tetragonal F6FeMnNa (P42nm) by r2SCAN+U -> density 3.58 g cm⁻³
Th2CN (R-3m) by r2SCAN meta-GGA -> volume per atom 18.4 Å3/atom
rhombohedral ordered Hf0.5Ti0.5O2 (R-3m) by LDA+U -> directionally averaged hole effective mass (harmonic mean) 0.661 m_0
PbMnF6 (R-3), transition: Néel by r2SCAN+U fit to orders -> Curie–Weiss temperature ΘCW from exchange parameters fitted to magnetic orderings -220 K